PBEsol predicts that cubic BaCaNi2H6 (barium calcium nickel hydride) (Fm-3m, #225) has a magnetic moment per atom of 0.0 μ_B/atom.